At the PBEsol level, KYS2 (R-3m, No. 166) shows an entropy at 298.15 K of 126.72 J/(mol K). At the PBEsol level, CdBeSSe (P3m1, No. 156) shows an entropy at 298.15 K of 124.36 J/(mol K).